DFT results

## half-Heusler PtHfGe
PET-MAD-S 1.6+D3(BJ) (machine-learned potential) results
volume: 18.9 Å³ per atom

## Al₂InP₂As (space group #119), -3% equibiaxial strain in (001)
HSE06@PBE results
calculated Eg^dir: 2.576 eV

## Zn₂SiTe₄ (space group #82)
r²SCAN results
crystal density: 5.34 g/cc
signed distance to the hull of all other phases (positive above): 21 meV per atom
cohesive energy of the solid: 2.73 eV atom⁻¹

## AgMo3 (space group Pm-3m)
DFT-LDA results
elastic modulus C44: 170.3 GPa
Poisson's ratio (Voigt–Reuss–Hill average): 0.322
aggregate compressional wave velocity VP: 6.012 km s⁻¹
transverse elastic wave velocity in the polycrystal: 3.081 km s⁻¹
Debye characteristic temperature from elastic data: 416.5 K